According to DFT-r2SCAN, hexagonal Na₃Li₂Ni₃N₃ (P6̄2m) has a magnetization M of 0.00 μ_B/atom. At the DFT-r2SCAN level, Sc7AlN8 (Cm) (on the lattice of In7AlN8) (remark: doubtful) shows a harmonic mean of the directional hole effective masses of 3.043 m_e. According to DFT-r2SCAN, FeNiAl2 (Pmmm) has a max. atomic moment of 2.31 Bohr magnetons, a saturation magnetic polarisation J_s of 0.00 T, an abs(P(E_F)) of 0.0 % and a min(E_non-FM) − E_FM of -17.2 meV per magnetic atom. At the DFT-PBEsol level, an aluminum-on-nickel substitution (AlNi) in C15 ScNi₂ (site fraction 1/16) shows a cell length a of 6.853 Å, an average distance from the impurity site to the 6 nearest atoms of 2.411 Å and a lattice volume change on a per-atom basis of 1.684 %. At the PET-OMat-S (machine-learned potential) level, double perovskite Ba2MgWO6 (Fm-3m) (at 10 GPa) shows a κ_l,avg (300 K) of 10.83 W m⁻¹ K⁻¹ and a Tr(κ_L)/3 at 300 K with zero isotopic mass variance of 11.02 W m⁻¹ K⁻¹. According to DFT-r2SCAN, monoclinic CaHgOBr₂ (P2₁/m) has an electronic dielectric permittivity ε_el (r2SCAN meta-GGA) of 3.82. According to DFT-PBE, orthorhombic Mg₂CrO₄Br₂ (Amm2) has a V/N of 30.7 Å^3/atom. According to DFT-HSE06, MgAl2SnAs4 (I-4) has a computed band-gap energy of 1.51 eV. According to PBEsol with the coupling to phonons, rhombohedral Li₂BC (R3m) has an electronic specific heat coefficient γ of 1.83 mJ/(mol K²). According to DFT-r2SCAN, cubic LiHgReO₄ (F4̄3m) has a ΔE_f of -1.67 eV/atom. At the DFT-r2SCAN level, cubic Lu₃MnPd₈Sn₄ (Pm3̄m) shows a computed band-gap energy of 0.00 eV. At the DFT-r2SCAN level, rhombohedral K₂BaMo₂O₈ (R3̄m) shows a volumetric mass density of 4.00 g/cm³, an E_compound − E_competing phases of -5 meV/atom and a cohesive energy of the solid of 5.41 eV/atom.